Calculated properties

We ran r2SCAN meta-GGA on monoclinic Sr2GaGeN (space group P21/m, #11) (at 600 K) and found that its median phonon group velocity (heat-carrying modes, minimum-κ direction) is 1.7 km s⁻¹ and its median relaxation time τ of the heat carriers in the most thermally resistive direction is 7.9 ps.

When monoclinic CuAsO4 (space group C2/m, #12) (at 600 K) is calculated with r²SCAN+rVV10, the median group velocity vg of the heat carriers in the direction of maximum thermal conductivity is 4.6 km s⁻¹ and the median relaxation time of heat-carrying phonons along the highest-κ direction is 4.2 ps.